Calculated properties

formula; space group; functional; result
Ti₄C₃O; Cmmm, No. 65; PET-OMAD-S (machine-learned potential); "unit cell volume 156.3 Å³; number of atoms in the cell 16; volume per atom 9.771 Å³"
Ba₂ScRh₃; R3̄m, No. 166; r2SCAN; "unit cell volume (hexagonal axes) 397.8 Å³; number of atoms in the cell 18"
Nb₈Ti; I4/mmm, No. 139; HSE06; "cell volume V 318.9 Å³; number of atoms in the cell 18"
thortveitite-type Mg₂P₂O₇; -; PBEsol; "unit cell volume (Z = 2) 236.3 Å³; volume per atom 10.74 Å³"